First-principles data

r2SCAN run on BaIrTeO6 [P312] finished: heat capacity at 50 K and constant volume = 36.0 J/(mol K), heat capacity at 100 K and constant volume = 76.5 J/(mol K), heat capacity at 200 K and constant volume = 135.0 J/(mol K), heat capacity at 298 K and constant volume = 170.1 J/(mol K), heat capacity at 600 K and constant volume = 207.9 J/(mol K), heat capacity at 1000 K and constant volume = 217.8 J/(mol K)
r2SCAN+rVV10 run on Rb2PbTh2Te6 [C2/m] finished: S_vib(50 K) = 126 J/(mol K), S_vib(100 K) = 273 J/(mol K), S_vib(200 K) = 450 J/(mol K), S_vib(298 K) = 557 J/(mol K), S_vib(600 K) = 747 J/(mol K), S_vib(1000 K) = 887 J/(mol K)
r2SCAN run on Cu3O2F2 [P2_1/c] finished: S_vib(50 K) = 11.9 J/(mol K), S_vib(100 K) = 44.1 J/(mol K), S_vib(200 K) = 109.9 J/(mol K), S_vib(298 K) = 163.1 J/(mol K), S_vib(600 K) = 272.3 J/(mol K), S_vib(1000 K) = 358.4 J/(mol K)
PBEsol+DMFT run on Ta2NbAg6 [R-3m] finished: Sommerfeld coefficient = 6.147 mJ/(mol K²)
r2SCAN, quasi-harmonic to first order, at constant pressure, with the electrons' part, if any run on SrCa3Al6O12 [R3m] finished: Cp(300 K) from r2SCAN = 387 J/(mol K)
r2SCAN run on HfRh4Zn2Ge [P4/mmm] finished: E_hull = 0.0 meV atom⁻¹, cohesive energy of the solid = 5.12 eV per atom, total DOS at the Fermi energy = 0.20 per eV per atom, unenhanced Sommerfeld coefficient γ = 3.76 mJ/(mol K²), ρ = 11.58 g/cm^3, formation enthalpy with spin-orbit coupling = -0.749 eV per atom
r2SCAN run on Ba5GeSi2 [I4/mcm] finished: E_hull = 19 meV atom⁻¹, cohesive energy of the solid = 3.45 eV per atom, total DOS at the Fermi energy = 0.35 per eV per atom, unenhanced Sommerfeld coefficient γ = 6.64 mJ/(mol K²), ρ = 4.49 g/cm^3
r2SCAN run on ordered Mg2.5Zn0.5Ga2 [P4/mmm] finished: E_hull = 63 meV atom⁻¹, cohesive energy of the solid = 2.24 eV per atom, total DOS at the Fermi energy = 0.31 per eV per atom, unenhanced Sommerfeld coefficient γ = 3.65 mJ/(mol K²), ρ = 4.21 g/cm^3
r2SCAN run on Ti3NbIn [Cmcm] finished: E_hull = 57 meV atom⁻¹, cohesive energy of the solid = 4.68 eV per atom, total DOS at the Fermi energy = 0.90 per eV per atom, unenhanced Sommerfeld coefficient γ = 10.60 mJ/(mol K²), ρ = 6.35 g/cm^3
r2SCAN run on Sr2AgZn3Ge4 [P-4m2] finished: E_hull = 26 meV atom⁻¹, cohesive energy of the solid = 3.02 eV per atom, total DOS at the Fermi energy = 0.29 per eV per atom, unenhanced Sommerfeld coefficient γ = 6.7 mJ/(mol K²), ρ = 6.21 g/cm^3
r2SCAN run on CaCu5-type LaCu5 [P6/mmm] finished: S_vib(50 K) = 25.8 J/(mol K), S_vib(100 K) = 82.8 J/(mol K), S_vib(200 K) = 169.2 J/(mol K), S_vib(298 K) = 225.0 J/(mol K), S_vib(600 K) = 327.6 J/(mol K), S_vib(1000 K) = 403.2 J/(mol K)
r2SCAN run on ordered LaCu2Ge1.5Si0.5 [P-4m2] finished: E_hull = 45 meV atom⁻¹, cohesive energy of the solid = 4.53 eV per atom, total DOS at the Fermi energy = 0.35 per eV per atom, unenhanced Sommerfeld coefficient γ = 4.05 mJ/(mol K²), ρ = 7.25 g/cm^3